compound & space group & case & method & remark & result \\
\hline
BiSb₃S₆ & P2₁/m, #11 & - & r2SCAN and r2SCAN+rVV10 & - & total (electronic + ionic) dielectric constant 95.1 \\
LiH2PO3 & Pna21 & (100) surface, ending in O over Li & DFT-r2SCAN & - & surface relaxation Δz of the outer O atoms (relative to the slab center, outward positive) -0.04 Å \\
HgCaO₂ & P6₃/mmc, #194 & - & DFT-PBEsol & - & me* 0.56 m_e \\
In₂Sb₂O₅Cl₂ & P-1, #2 & - & DFT-HSE06 & - & calculated 1L band gap 4.82 eV \\
TlBa2MnCl8 & P-1 & - & DFT-HSE06 & - & maximum absolute site-projected moment within Mn spheres 3.74 μB \\
cubic perovskite RuBaO₃ & - & - & DFT-r2SCAN & - & site-resolved magnetic moment (Ru) 1.23 μB; site-resolved magnetic moment (O) 0.19 μB \\
CuCr3TeS4 & Pna21 & - & DFT-r2SCAN & - & mean atomic volume 18.3 Å3/atom \\
AuPt₂Mg₆ & Immm, #71 & - & DFT-r2SCAN & - & DOS(EF) (with SOC) 0.31 per eV per atom \\
Ca₂SrTe₃ & Immm, #71 & tellurium vacancy, site 4j at 0.5 0 0.17 & r2SCAN+rVV10 with HSE06 band edges & further charges may be stable & ZPL position for electron capture by a center of charge +2 1.24 eV; Franck–Condon shift for electron capture at charge +2 0.43 eV; avg. phonon energy (e⁻ capture at q = +2) 17 meV; Huang–Rhys factor (lower bound) for electron capture in the +2 charge state 24.8; classical electron capture barrier for charge state +2 0.38 eV; luminescence band maximum for radiative capture of an electron by the defect with charge +2 0.81 eV \\
AgPd₃Ca₂As₄ & P-4m2, #115 & - & DFT-r2SCAN & - & width of the hyperbolic region 0.00 eV; mean imaginary dielectric constant ε₂ due to interband transitions at wavelengths of 800 to 2500 nm 39 \\
La3YAu4 & P4/mmm & - & DFT-r2SCAN & - & Im ε_inter at ħω = 0.5 eV 48; Im ε_inter at ħω = 0.75 eV 36; Im ε_inter at ħω = 1 eV 27; Im ε_inter at ħω = 1.25 eV 20; Im ε_inter at ħω = 1.5 eV 13; Im ε_inter at ħω = 2 eV 15 \\
HgHf₂ & I4/mmm, #139 & - & DFT-r2SCAN & - & G-modulus 56 GPa; elastic modulus 146 GPa \\